Computed values

[DFT-PBEsol] tin ditelluride [Pa-3, #205]: cell volume (Z = 4) = 417.3 Å³
[DFT-r2SCAN] CoMoRuSi3 [Pmm2, #25]: unit cell volume = 87.07 Å³, number of atoms in the cell = 6, volume per atom = 14.51 Å³
[DFT-HSE06] AuIrV6 [Pm-3, #200]: conventional cell volume (8 atoms) = 108.9 Å³
[DFT-PBEsol] Hg3Zr2 [I4/mmm, #139]: volume of the unit cell = 205.6 Å³, number of formula units Z = 2, volume per atom = 20.56 Å³
[SevenNet-l3i5 (machine-learned potential)] rhombohedral BFO [R3c, #161]: cell volume V (hexagonal axes) = 388.1 Å³, number of formula units Z = 6
[DFT-r2SCAN] Ge3NiY [Cmmm, #65]: unit cell volume = 357.2 Å³, number of atoms in the cell = 20
[DFT-PBEsol] GaMgSrZn2 [I4mm, #107]: volume of the unit cell (10 atoms) = 216.7 Å³
[rev-vdW-DF2] 1T-HfS2 [P-3m1]: cell volume (3 atoms) = 65.86 Å³
[PW91] α-lithium iodate: conventional cell volume (10 atoms) = 134.2 Å³
[DFT-PBEsol] InLa2 [Pnma, #62]: volume of the unit cell (Z = 4) = 373.4 Å³
[rev-vdW-DF2] rock-salt InP [Fm-3m]: unit cell volume (Z = 4) = 171.0 Å³
[DFT-r2SCAN] V3Mo2GaC4 [P-6m2]: unit cell volume = 105.6 Å³, number of formula units Z = 1
[SevenNet-0 (machine-learned potential)] TiTaRu2 [Fm-3m]: unit-cell volume = 245.9 Å³, number of atoms in the cell = 16
[PET-OMAD-S (machine-learned potential)] GaPdSr [P-62m, #189]: cell volume (9 atoms) = 192.1 Å³
[MACE-MPA-0 (machine-learned potential)] Al2CaHfO6 [I-42m, #121]: unit-cell volume (Z = 2) = 200.4 Å³, volume per atom = 10.02 Å³
[PBEsol+D3] Cs2O3Pb [Cmc21, #36]: unit cell volume = 517.1 Å³, number of formula units Z = 4, volume per atom = 21.55 Å³